We ran PET-MAD-S 1.6 (machine-learned potential) on MgCd₂ZnS₄ [P3m1, #156] and found that its cell volume (8 atoms) is 185.7 Å³.
We ran GGA-PBEsol on PbZn3Se4 [R3m] and found that its cell volume (hexagonal axes, 24 atoms) is 613.2 Å³ and its volume per atom is 25.55 Å³.
We ran r²SCAN on TaPt₂Cu [I4/mmm, #139] and found that its cell volume V (Z = 2) is 118.2 Å³.
When NaLuSiO4 [Pnma] is calculated with r²SCAN, the volume of the unit cell (Z = 4) is 353.6 Å³.
We ran r2SCAN+U+rVV10 on Co₂TaSbO₆ [P3̄, #147] and found that its volume of the conventional unit cell (Z = 2) is 258.8 Å³.
When L10 AuCu is calculated with r²SCAN, the unit cell volume is 29.07 Å³ and the number of formula units Z is 1.
When NaLiO₈Cl₂ [Amm2, #38] is calculated with SevenNet-0 (machine-learned potential), the volume of the conventional unit cell is 327.4 Å³ and the number of formula units Z is 2.
We ran r²SCAN on MgRhIrSi₂ [P4/nmm, #129] and found that its volume of the conventional unit cell (Z = 2) is 156.6 Å³.
When chalcopyrite silver gallium ditelluride is calculated with PBE+D3(BJ), the unit cell volume (Z = 4) is 481.4 Å³ and the volume per atom is 30.09 Å³.
We ran GGA-PBE on SrPbTi₂O₆ [I4̄2m, #121] and found that its unit cell volume is 247.3 Å³ and its number of atoms in the cell is 20.
When Ca₄TaNbO₉ [P3c1, #158] is calculated with r²SCAN, the volume of the unit cell is 406.3 Å³ and the number of formula units Z is 2.
We ran GGA-PBEsol on W₃Re [R3̄m, #166] and found that its volume of the unit cell (hexagonal axes, Z = 3) is 185.3 Å³.
When Li₂HgSiSe₄ [I4̄2m, #121] is calculated with r2SCAN+rVV10, the unit cell volume is 757.8 Å³ and the number of formula units Z is 4.
We ran HSE on scheelite-type calcium molybdenum oxide [I4₁/a, #88] and found that its unit cell volume (24 atoms) is 315.6 Å³ and its volume per atom is 13.15 Å³.
When Ca₁₆Al₂₄Cr₃TaO₆₄ [I4̄, #82] is calculated with r²SCAN, the unit cell volume (216 atoms) is 3210 Å³.
We ran r²SCAN on MgPb₃Sn₂Se₆ [P3m1, #156] and found that its volume of the conventional unit cell is 327.1 Å³ and its number of atoms in the cell is 12.
We ran GGA-PBEsol on Y₂CuAgSn [Amm2, #38] and found that its unit cell volume (Z = 2) is 217.2 Å³.
We ran GGA-PBEsol on Rh₂Pt₇ [P3̄1m, #162] and found that its unit-cell volume (9 atoms) is 132.3 Å³.
We ran GGA-PBEsol on TaNbP₄ [P1̄, #2] and found that its unit-cell volume (12 atoms) is 187.1 Å³.
We ran PET-OMAD-S (machine-learned potential) on Hf₂N₂S [P6₃/mmc, #194] and found that its cell volume (10 atoms) is 138.9 Å³.
We ran r²SCAN on NiIr₃ [I4/mmm, #139] and found that its volume of the unit cell is 107.4 Å³ and its number of atoms in the cell is 8.
When Rb₂LiPuBr₆ [P2₁/c, #14] is calculated with r2SCAN+rVV10, the unit cell volume (Z = 2) is 653.2 Å³.
We ran MACE-MPA-0+D3(BJ) (machine-learned potential) on half-Heusler ZrRhBi and found that its unit cell volume is 259.6 Å³, its number of atoms in the cell is 12 and its volume per atom is 21.63 Å³.
We ran r²SCAN on cubic dititanium carbide and found that its cell volume V is 640.8 Å³ and its number of atoms in the cell is 48.